Simulation summary

Calculations on hexagonal InLiPt (P-6m2) with DFT-r2SCAN yield a unit-cell volume of 48.00 Å³, a number of atoms in the cell of 3 and a volume per atom of 16.00 Å³.
Calculations on ScAl2F9 (P-3m1) with DFT-PBEsol yield a unit-cell volume (Z = 1) of 157.8 Å³.
Calculations on C10H16CuIN4Se2 (C2/c) with r2SCAN+rVV10 yield a unit-cell volume of 1567 Å³, a number of atoms in the cell of 136 and a volume per atom of 11.52 Å³.
Calculations on CsRb2Na3As2 (R-3m) with r2SCANh yield a unit-cell volume (hexagonal axes) of 913.0 Å³ and a number of atoms in the cell of 24.